First-principles data

MnV2 [I4/mmm] by r2SCAN -> volume of the unit cell 72.77 Å³, number of formula units Z 2
Mn6P2N [C2/m] by PBEsol -> volume of the conventional unit cell (18 atoms) 186.3 Å³
Cs2CdP2O7 [Pnma] by HSE06 -> unit cell volume 927.4 Å³, number of atoms in the cell 48
K2AuI5O15 [Cmc2_1] by r2SCAN -> conventional cell volume (92 atoms) 1568 Å³
AlZr6O [R-3] by PBEsol -> cell volume V (hexagonal axes, Z = 3) 459.8 Å³, volume per atom 19.16 Å³
Y3Se4 [Cmmm] by r2SCAN -> unit cell volume (14 atoms) 377.9 Å³
InAg2MgBa [I-4m2] by N12 -> volume of the unit cell 261.3 Å³, number of formula units Z 2
Cr9W4 [R-3m] by MACE-MPA-0 (machine-learned potential) -> volume of the conventional unit cell (hexagonal axes, Z = 3) 513.7 Å³